crystal, space group, method, result
ordered Zn0.5Cd0.5S0.75Se0.25, Amm2, PBE, volume of the unit cell 380.7 Å³; number of atoms in the cell 16
TiNi2Si, Fm-3m, HSE06, volume of the unit cell 189.3 Å³; number of formula units Z 4